Simulation summary

- Sc-Ti-Pd compound ScTi2Pd9 in P4/mmm: r²SCAN imaginary part of the interband dielectric function at 0.5 eV 2.9, imaginary part of the interband dielectric function at 0.75 eV 3.2, imaginary part of the interband dielectric function at 1 eV 14, imaginary part of the interband dielectric function at 1.25 eV 33, imaginary part of the interband dielectric function at 1.5 eV 44, imaginary part of the interband dielectric function at 2 eV 45
- Sc-Mg-Rh compound Sc6MgRh5 in Immm: r²SCAN average Bader volume per Sc atom 10.8 Å^3, average Bader volume per Mg atom 7.0 Å^3, average Bader volume per Rh atom 27.0 Å^3
- Ta-Nb-Co-Cu compound TaNb2Co6Cu3 in Immm: PBEsol theoretical density 10.48 g/cm^3, mean distance to the closest neighbouring atom 2.498 Å, lattice parameter a 4.076 Å, lattice parameter b 5.794 Å, lattice parameter c 12.22 Å, mean Nb–neighbor distance (8 nearest neighbors) 2.500 Å
- P31c Ge3N4(10-10) on P63/mmc WSe2(0001): r²SCAN+rVV10 with HSE06 band edges VBO (Ge3N4 − WSe2) -0.216 eV, CBO (Ge3N4 − WSe2) 2.19 eV
- Ca3Nb2O8 in I41/a: r²SCAN theoretical density 4.21 g/cm^3, decomposition energy (negative if stable) 22 meV/atom, cohesive energy E_c 6.42 eV per atom; vs lab value: Ca3Nb2O8 (phase not stated): density = 4.23 g/cm³
- K2CeAs2O6 in P-3m1: r²SCAN ΔE(VB1–VB2) 0.08 eV
- α-Li3N: PBEsol formation energy per atom -0.43 eV per atom; vs lab value: formation enthalpy = -164.6 kJ/mol (298 K)
- vanadium iron germanide (V2FeGe) in Ama2, (001) facet, outermost layer V, subsurface Ge: r²SCAN E_vac − E_F 3.86 eV
- AlBN2 in P3m1, +1% biaxial strain in the (0001) plane: r²SCAN strain component in the direction normal to (0001) -0.349 %
- trigonal PtSe2(0001)/orthorhombic LaBO3(100) interface: r²SCAN+rVV10 with HSE06 band edges (remark: this method failed a lab check: a barrier's change between two metals on one substrate) Schottky barrier Φ_n 4.39 eV, Schottky barrier Φ_p 2.34 eV
- AgCuReCl6 in R-3, (0001) surface: the study of adsorption in HSE06+D4 (starting from r²SCAN+rVV10's structures) energy of adsorption of CO from the D4-corrected HSE06 hybrid functional -0.56 eV
- C14 YRu2: r²SCAN+rVV10 largest atom-resolved magnetic moment 0.08 Bohr magnetons, spontaneous magnetization 0.03 T, unsigned degree of spin polarisation at E_F 9 %